Calculated properties

## Li6CaMg2Cu (space group R-3m, rhombohedral)
r²SCAN results
unit cell volume (hexagonal axes): 639.9 Å³
number of formula units Z: 3
volume per atom: 21.33 Å³

## SnGeO4 (space group P-421m)
PBE+D3(BJ) results
unit cell volume: 133.4 Å³
number of formula units Z: 2
volume per atom: 11.12 Å³

## Ba2Fe2Rh2SbAs3 (space group C2, monoclinic)
GGA-PBEsol results
unit cell volume: 416.1 Å³
number of formula units Z: 2

## Ti3W3Al2C4 (space group P-3m1, trigonal)
r2SCAN+SOC results
unit cell volume: 149.7 Å³
number of formula units Z: 1

## BaCdAsF (space group P4/nmm, tetragonal)
r2SCAN+rVV10 results
unit cell volume: 183.7 Å³
number of atoms in the cell: 8

## Ag2TeS3 (space group Cc)
GGA-PBEsol results
unit cell volume: 523.7 Å³
number of formula units Z: 4
volume per atom: 21.82 Å³

## GeSiO4 (space group Cmmm, orthorhombic)
PET-OMat-S (machine-learned potential) results
unit cell volume: 106.4 Å³
number of formula units Z: 2

## LaPrNi4In2 (space group C2/m, monoclinic)
GGA-PBEsol results
unit cell volume: 584.1 Å³
number of atoms in the cell: 32

## Na2MnCl6 (space group P2_1/c, monoclinic)
r2SCAN+U results
unit cell volume (Z = 2): 412.4 Å³

## Pb2BiAuTe2S3 (space group Pmmn)
r2SCAN+rVV10 results
unit cell volume: 476.6 Å³
number of atoms in the cell: 18

## Li2TiTeO6 (space group Pnn2, orthorhombic)
r2SCAN+rVV10 results
unit cell volume: 206.6 Å³
number of formula units Z: 2

## CsKAgInCl6 (space group P4/nmm, tetragonal)
PET-MAD-S 1.6 (machine-learned potential) results
unit cell volume: 568.8 Å³
number of formula units Z: 2

## Sr2InS4 (space group P-1, triclinic)
r2SCAN+rVV10 results
unit cell volume (Z = 4): 703.4 Å³
volume per atom: 25.12 Å³

## YIn2N3 (space group P-3m1)
GGA-PBE results
unit cell volume (Z = 1): 81.60 Å³
volume per atom: 13.60 Å³

## Ba3As2O8 (space group R-3m, rhombohedral)
GGA-PBEsol results
unit cell volume (hexagonal axes, 39 atoms): 603.6 Å³

## YPd5Al2 (space group I4/mmm, tetragonal)
r²SCAN results
unit cell volume: 252.8 Å³
number of formula units Z: 2
volume per atom: 15.80 Å³

## Ni8CuAu3 (space group P-6m2)
PET-OMat-S (machine-learned potential) results
unit cell volume: 155.6 Å³
number of atoms in the cell: 12

## OsNF3 (space group Cmcm, orthorhombic)
r2SCAN+rVV10 results
unit cell volume: 234.0 Å³
number of atoms in the cell: 20

## strontium magnesium niobate (space group P-3m1, trigonal)
r²SCAN results
unit cell volume (15 atoms): 192.6 Å³

## CoCu2Ti (space group P4mm, tetragonal)
MACE-MPA-0 (machine-learned potential) results
unit cell volume: 50.71 Å³
number of atoms in the cell: 4

## zirconium tetrachloride (space group P2/c, monoclinic)
r2SCAN+D3(BJ) results
unit cell volume (Z = 2): 273.9 Å³

## Sr2HfSe4 (space group Pbam, orthorhombic)
SevenNet-l3i5+D3(BJ) (machine-learned potential) results
unit cell volume: 389.0 Å³
number of atoms in the cell: 14

## PbHf24Si7O64 (space group P1, triclinic)
r²SCAN results
unit cell volume: 1027 Å³
number of formula units Z: 1
volume per atom: 10.70 Å³

## aluminum nitride
HSE results
unit cell volume: 41.48 Å³
number of atoms in the cell: 4